First-principles data

## Ho2K3PrTe6 (C2/m)
r2SCAN+rVV10 results
me*: 0.49 mₑ

## Co4P4SSe3 (R3)
HSEsol results
me*: 1.79 mₑ

## BaF2SeSr (P4mm)
r2SCAN+rVV10 results
me*: 0.50 mₑ

## FeO4RhZn (Imma)
r2SCAN+U results
me*: 3.30 mₑ

## As3Na5Sn (P21/c)
r²SCAN results
me*: 0.14 mₑ

## Ba3P3N7 (P2/c)
r²SCAN results
me*: 2.60 mₑ

## FO2P (P212121)
r2SCAN+rVV10 results
me*: 0.59 mₑ

## NSc (P42/mnm)
GGA-PBEsol results
me*: 0.53 mₑ

## BrCl2Cs4H (P2/m)
r2SCAN+rVV10 results
me*: 0.74 mₑ

## C17H16ClN3O2 (P-1)
r2SCAN+rVV10 results
me*: 8.40 mₑ

## Cl4CoCuTl (I-4)
r2SCAN+U+rVV10 results
me*: 17.00 mₑ

## NaSbH2Cl8 (C2/m)
r2SCAN+rVV10 results
me*: 3.70 mₑ

## K5LiSb2 (R-3m)
GGA-PBEsol results
me*: 0.14 mₑ

## Al2MgSe4 (R-3m)
MS1 results
me*: 0.21 mₑ

## AuCs5O2Se (P4/mmm), with the lattice vectors of Cs5AuO2Te
r²SCAN results
remark: doubtful
me*: 1.03 mₑ

## C2H6O6 (P21/c), external pressure of 3 GPa
optPBE-vdW results
me*: 4.19 mₑ

## CaF5Ni (C2/c)
r2SCAN+U results
me*: 5.20 mₑ

## alpha-I2P4S3
r2SCAN+rVV10 results
me*: 4.30 mₑ

## BiCl6MgNa (P-31c)
r2SCAN+rVV10 results
me*: 1.50 mₑ

## Cl2F8KRb (I-4)
r²SCAN results
me*: 5.70 mₑ

## AgISrTe (R-3m)
r2SCAN+rVV10 results
me*: 0.31 mₑ

## CaO12Ti4Y3 (P1)
r2SCAN+U results
me*: 3.00 mₑ

## F4Ir4S3Se (R3m)
rVV10 results
me*: 1.68 mₑ

## O8Rb3ScV2 (P-3m1)
r2SCAN+rVV10 results
me*: 1.52 mₑ